First-principles data

[r²SCAN] Pa2AuZn3 [Fmmm]: total magnetic moment = 1.88 μB per formula unit